DFT results

| Crystal | Symmetry | System | Theory | Result |
|---|---|---|---|---|
| Mg4Se3S | Pm-3m, no. 221 | free carriers (electrons) | HSE06 + spin-orbit coupling | highest power factor over relaxation time (300 K) 4.8 ×10¹⁰ W/(m K² s); highest power factor over relaxation time (600 K) 16 ×10¹⁰ W/(m K² s); highest power factor over relaxation time (900 K) 32 ×10¹⁰ W/(m K² s) |
| Ti2MoCu | Fm-3m, no. 225 | - | EAM (force field) | longitudinal speed of sound in a polycrystal 5.346 km/s; transverse speed of sound in a polycrystal 2.712 km/s; elastic Debye temperature 359.6 K |
| La3Ga3Al8 | Immm, no. 71 | - | DFT-r2SCAN | width of hyperbolic range 0.00 eV; mean interband ε2 from 800 to 2500 nm 56 |
| ZrAuB | Cmcm, no. 63 | - | DFT-r2SCAN | electrons per atom (filled shells, Zr 4d) 3.0; band centre from the Fermi level (filled shells, Zr 4d) -2.89 eV; electrons per atom (filled shells, Au 5d) 9.6; band centre from the Fermi level (filled shells, Au 5d) -5.16 eV; electrons per atom (filled shells, B 2p) 2.6; band centre from the Fermi level (filled shells, B 2p) -3.95 eV |
| Al4BAs3Sb2 | Cm, no. 8 | using the Ga4BAs3Sb2 cell parameters | DFT-r2SCAN | lowest optical phonon at the zone centre (negative if imaginary) 71.99 cm⁻¹ |
| Na2CdSiSe4 | P-421m | - | DFT-HSE06 | computed band gap 2.6 eV |
| InTa4Te6Se2 | Imm2, no. 44 | - | r2SCAN+rVV10 shifted to the HSE06 gap | computed onset above band gap 0.36 eV; onset of direct absorption at 10 per μm 1.20 eV; direct absorption at 589 nm 18 per μm; efficiency of an ideal solar cell 0.5 μm thick by direct absorption 19.8 % |
| fluorite ZrO2 | - | free carriers (electrons) | r2SCAN + spin-orbit coupling | Seebeck coefficient at 900 K (doping 1e+18 per cm³) -731 μV/K; Seebeck coefficient at 900 K (doping 1e+19 per cm³) -533 μV/K; Seebeck coefficient at 900 K (doping 1e+20 per cm³) -339 μV/K; Seebeck coefficient at 900 K (doping 1e+21 per cm³) -177 μV/K |